Simulation summary

SrMnSb2 [P4/nmm] / EV93 / magnetic moment per formula unit: 0.00 μB
hexagonal GeSb4Te7 [P-3m1] / r2SCAN+D4 / magnetic moment per formula unit: 0.00 μB
PdSn [Fm-3m] / r²SCAN / magnetic moment per formula unit: 0.00 μB
Ni7Pt2 [P-62m, #189] / BLYP (remark: another spin order may be lower) / magnetic moment per formula unit: 5.27 μB
Cu4WO5 [I-4, #82] / r2SCAN+U / magnetic moment per formula unit: 0.00 μB
monoclinic SrBiO3 / r²SCAN / magnetic moment per formula unit: 0.00 μB
Ba5AuSb3 [P63/mcm] / r²SCAN / magnetic moment per formula unit: 0.00 μB
SrLaGa3 [Cmcm] / r2SCAN+rVV10 / magnetic moment per formula unit: 0.00 μB
Ni8AgAu [P2/m, #10] / r²SCAN (remark: another spin order may be lower) / magnetic moment per formula unit: 5.82 μB
Ni7B3 [P6_3mc, #186] / r²SCAN / magnetic moment per formula unit: 0.00 μB
TiTa3C4 [Pm-3m] / r²SCAN / magnetic moment per formula unit: 0.00 μB
Hf2MnIr [Amm2, #38] / r²SCAN / magnetic moment per formula unit: 3.0 μB
RuNbO4 [Cmmm, #65] / rSCAN / magnetic moment per formula unit: 1.23 μB
CsK2YNb2O8 [P3m1, #156] / r²SCAN / magnetic moment per formula unit: 0.00 μB
MnNiCl6 [P-31m, #162] / PBE0 (remark: another spin order may be lower) / magnetic moment per formula unit: 5.00 μB
ThAgAsO [P4/nmm, #129] / r2SCANh / magnetic moment per formula unit: 0.00 μB